* Cs2KCu3P2 (space group R-3m): hybrid DFT (HSE06) theoretical least direct gap 2.11 eV, theoretical band gap with spin-orbit coupling 2.11 eV
* amorphous Hf0.43Al0.31Y0.15La0.11O1.164N0.367: r2SCAN+rVV10 (remark: a learned potential made the glass) density 6.860 g/cm³, Young's modulus 123.132 GPa, mean coordination of the cations 5.502, mean bond length 2.134 Å, formation energy -3.077 eV/atom